selenium monosulfide (SeS) [P1, #1], at 3 GPa / HSE06+D3 / volume: 23 Å³/atom
indium(II) sulfide (InS) [R3m, #160], As-on-S substitution (As_{S}), site 3a at 0 0 0.5 / r2SCAN+rVV10 with HSE06 band edges / unpaired electrons (charge 0): 1 / unpaired electrons (charge -1): 0.00
SrMoO4(101) (I41/a)/HfS3(001) (P21/m) interface / r2SCAN+rVV10 with HSE06 band edges / valence offset (film less substrate): -0.35 eV / conduction offset (film less substrate): 2.89 eV
SnGeS2 [Pmc21, #26] / r2SCAN+rVV10 / shear modulus: 23.9 GPa / Young's modulus: 57.6 GPa / Poisson ratio: 0.21 / density: 4.68 g/cm³ / hydrostatic bulk modulus: 30.1 GPa / universal anisotropy index: 1.3